D022 titanium trialuminide was studied in LDA, where its unit cell volume equals 121.7 Å³ and its number of atoms in the cell equals 8. Within PET-MAD-S 1.6 (machine-learned potential), InGaAlSb₃ (P3m1) is found to have a volume of the conventional unit cell (Z = 2) of 373.1 Å³. Within MACE-MPA-0 (machine-learned potential), In₃Sn (Cm) (remark: doubtful: it relaxed to a cell whose proportions differ from the given one's by over 8%) is found to have a unit cell volume (Z = 2) of 246.2 Å³. Within PET-OMat-S (machine-learned potential), CaCoMnGe₂ (I4̄m2) is found to have a volume of the unit cell of 170.7 Å³ and a number of atoms in the cell of 10. Within r²SCAN, Rh₂PdSn (I4/mmm) is found to have a volume of the unit cell of 123.8 Å³, a number of atoms in the cell of 8 and a volume per atom of 15.47 Å³. Bi₂PdHfO₆ (R3̄m) was studied in r²SCAN+rVV10, where its cell volume V (hexagonal axes) equals 433.8 Å³ and its number of formula units Z equals 3. WMoTa2S8 (P3m1) was studied in rev-vdW-DF2, where its cell volume equals 222.7 Å³ and its number of atoms in the cell equals 12. PtAgCu2 (P4/mmm) was studied in PET-OMat-S (machine-learned potential), where its cell volume V equals 56.96 Å³ and its number of atoms in the cell equals 4.